Computed values

Pd3P2S8 (P-3m1), interstitial Cu, in the growth that favours it most / r2SCAN+rVV10 with HSE06 band edges / formation energy in the +1 charge state with the Fermi level at the valence band maximum -0.40 eV / formation energy in the 0 charge state with the Fermi level at the valence band maximum 1.58 eV / formation energy in the -1 charge state with the Fermi level at the valence band maximum 4.99 eV / formation energy in the -2 charge state with the Fermi level at the valence band maximum 7.44 eV
Sr<sub>5</sub>Nb<sub>14</sub>O<sub>28</sub> (P-6) / r2SCAN meta-GGA / average volume per atom 14.2 A^3/atom
Mg<sub>3</sub>Ta<sub>2</sub>O<sub>8</sub> (Cmce) / r2SCAN meta-GGA / r2SCAN gap without SOC 5.38 eV
half-Heusler YPdSb (F-43m) / HSE06+SOC / Seebeck coefficient at zero doping and 300 K with 1/τ(E) ∝ DOS(E) 551 μV K⁻¹ / Seebeck coefficient at zero doping and 600 K with 1/τ(E) ∝ DOS(E) 284 μV K⁻¹ / Seebeck coefficient at zero doping and 900 K with 1/τ(E) ∝ DOS(E) 197 μV K⁻¹
(111)-oriented Co<sub>8</sub>B surface (Fm-3m) / r2SCAN meta-GGA / E<sub>surf</sub> 2.35 J m⁻²
K<sub>3</sub>EuGe<sub>2</sub>O<sub>7</sub> (P6<sub>3</sub>/mmc) / r2SCAN meta-GGA / VB effective density of states at room temperature 1.5e+21 cm⁻³ / ΔE to next VB (same spin) 0.00 eV / energy separation between the spin-up and spin-down valence-band maxima 0.50 eV
In<sub>2</sub>PbSe (I-42d) / G0W0 from HSE06 with spin-orbit coupling / signed inversion gap at the G0W0 level (negative when bands are inverted) -1.17 eV / class margin from G₀W₀ quasiparticle energies 0.14 eV
BaScMgSn<sub>2</sub> (I-4m2) / r2SCAN meta-GGA / resistivity–mean free path product along the worst axis 45.4 ×10⁻¹⁶ Ω m² / spin polarisation of the current 13 %
Cd<sub>6</sub>Te<sub>5</sub>Se (P31m) / GGA-PBEsol / maximum phonon frequency at Γ (simulation cell) 175.4 cm^-1
wurtzite NH<sub>4</sub>F / r2SCAN+rVV10 shifted to the HSE06 gap / direct absorption onset at α = 1 μm⁻¹ 8.31 eV / computed absorption onset energy minus bandgap 0.47 eV / direct absorption onset at α = 10 μm⁻¹ 8.63 eV / α<sub>direct</sub> at λ = 589 nm 0.00 per μm / ideal PCE at 0.5 μm absorber thickness (direct transitions only) 0.0 %
K3CdPu2O9 (P-3m1) / r2SCAN meta-GGA / net spin magnetic moment including spin–orbit interaction 0.90 μB per formula unit
Y<sub>3</sub>CrS<sub>6</sub> (Pnnm) / r2SCAN meta-GGA / phonon cutoff frequency 400 cm^-1 / frequency of the highest longitudinal optical (LO) mode at the Γ point 400 cm^-1 / average phonon frequency ⟨ω⟩ 214 cm^-1 / equivalent Debye temperature for the first phonon frequency moment 411 K / largest gap in the phonon spectrum 15 cm^-1 / vibrational energy at 0 K 39.8 meV atom⁻¹